CaY2Co (C2/m); r2SCAN; energy above hull: 45 meV/atom; cohesive energy: 3.78 eV/atom; states at Fermi level: 0.76 per eV per atom; unenhanced Sommerfeld coefficient: 7.16 mJ/(mol K²); density: 3.95 g/cm³
tetragonal Ti4NbCo5 (P4/mmm, no. 123); r2SCAN; energy above hull: 3 meV/atom; cohesive energy: 5.23 eV/atom; states at Fermi level: 0.60 per eV per atom; unenhanced Sommerfeld coefficient: 14.1 mJ/(mol K²); density: 7.07 g/cm³
La3Au2N (Cmcm); r2SCAN; energy above hull: 24 meV/atom; cohesive energy: 4.99 eV/atom; states at Fermi level: 0.59 per eV per atom; unenhanced Sommerfeld coefficient: 8.40 mJ/(mol K²); density: 8.72 g/cm³; formation energy with spin-orbit coupling: -1.097 eV/atom
tetragonal dihafnium nitride (Hf2N) (P4_2/mnm, no. 136); r2SCAN, harmonic; vibrational entropy at 298 K by r2SCAN: 82.5 J/(mol K); highest phonon at Γ without the LO shift by r2SCAN: 562 cm⁻¹; most imaginary phonon (negative, or 0 if there is none) by r2SCAN: 0 cm⁻¹; lowest optical phonon at Γ (negative if imaginary) by r2SCAN: 8 cm⁻¹; mean phonon frequency by r2SCAN: 259 cm⁻¹; zero-point energy by r2SCAN: 48.2 meV per atom
tetragonal Zr2NbAg (P4/mmm, no. 123); r2SCAN; energy above hull: 66 meV/atom; cohesive energy: 5.18 eV/atom; states at Fermi level: 0.97 per eV per atom; unenhanced Sommerfeld coefficient: 9.16 mJ/(mol K²); density: 7.85 g/cm³
SmCoGe2 (Cmcm); r2SCAN; isochoric heat capacity (50 K): 31.6 J/(mol K); isochoric heat capacity (100 K): 65.6 J/(mol K); isochoric heat capacity (200 K): 88.0 J/(mol K); isochoric heat capacity (298 K): 94.0 J/(mol K); isochoric heat capacity (600 K): 98.4 J/(mol K); isochoric heat capacity (1000 K): 99.2 J/(mol K)
monoclinic Pd4AuSn (C2/m, no. 12); r2SCAN; energy above hull: 42 meV/atom; cohesive energy: 4.19 eV/atom; states at Fermi level: 0.42 per eV per atom; unenhanced Sommerfeld coefficient: 5.88 mJ/(mol K²); density: 12.76 g/cm³; formation energy with spin-orbit coupling: -0.339 eV/atom
tetragonal Yb5Sn3 (I4/mcm, no. 140); r2SCAN; cohesive energy: 3.22 eV/atom; states at Fermi level: 1.71 per eV per atom; unenhanced Sommerfeld coefficient: 32.24 mJ/(mol K²); density: 8.59 g/cm³; formation energy with spin-orbit coupling: -0.746 eV/atom
cubic palladium diantimonide (PdSb2) (Fm-3m, no. 225); PBEsol+DMFT; electronic heat capacity coefficient γ: 2.274 mJ/(mol K²)
tetragonal La8RhAu5 (I-4, no. 82); r2SCAN; energy above hull: 56 meV/atom; cohesive energy: 4.59 eV/atom; states at Fermi level: 1.23 per eV per atom; unenhanced Sommerfeld coefficient: 40.6 mJ/(mol K²); density: 9.01 g/cm³; formation energy with spin-orbit coupling: -0.761 eV/atom
cubic Ni3PdSi8 (Pm-3m, no. 221); PET-OMAD-S (machine-learned potential); mean linear thermal expansion coefficient at 300 K: 11.21 10⁻⁶/K; mean Grüneisen parameter at 300 K: 1.827; heat capacity at constant pressure at 300 K: 266.4 J/(mol K); entropy at 298.15 K: 281.2 J/(mol K)
tetragonal Sr2Ag7Ga (P-4m2, no. 115); r2SCAN; energy above hull: 91 meV/atom; cohesive energy: 2.81 eV/atom; states at Fermi level: 0.36 per eV per atom; unenhanced Sommerfeld coefficient: 8.5 mJ/(mol K²); density: 7.22 g/cm³